First-principles data

HgCd₆Te₇ (space group I4̄m2) | DFT (PBEsol) | unit cell volume (28 atoms): 961.3 Å³
ScCu₂InO₄ (space group C2/m) | DFT (PBEsol) | volume of the unit cell: 211.1 Å³ | number of atoms in the cell: 16 | volume per atom: 13.19 Å³
LiMg₇Hg₂₃BS₃₂ (space group Cm) | HSEsol | unit cell volume (Z = 2): 3031 Å³
Fe3O3(BO3) (space group P63/m) | r2SCAN meta-GGA | volume of the unit cell (Z = 2): 206.6 Å³